First-principles data

Formula	Method	Remark	Result
Al₁₅.₂Hf₁₄.₄Mg₉.₄O₆₁ glass	r2SCAN+rVV10	a learned potential made the glass	harmonic lattice specific heat C_V at 500 K 0.518 J/(g K); harmonic lattice specific heat C_V at 600 K 0.539 J/(g K)
Ge₂₂.₇Ti₁₀.₇O₆₆.₇ glass	r2SCAN+rVV10	a learned potential made the glass	harmonic lattice specific heat C_V at 100 K 0.232 J/(g K); harmonic lattice specific heat C_V at 150 K 0.341 J/(g K); harmonic lattice specific heat C_V at 200 K 0.426 J/(g K); harmonic lattice specific heat C_V at 250 K 0.494 J/(g K); harmonic lattice specific heat C_V at room temperature 0.547 J/(g K); harmonic lattice specific heat C_V at 400 K 0.620 J/(g K)